Calculated properties

r2SCAN gives SrMg$_2$Ti$_2$O$_7$ (Imm2, orthorhombic) a density of 4.29 g/cm³. r2SCAN predicts that SrNi$_3$Sb$_3$ (Pm$\bar{3}$, cubic) has a density of 6.42 g/cm³, an energy above competing phases of 192 meV/atom, a cohesive energy of 3.63 eV/atom and a states at Fermi level of 0.67 per eV per atom.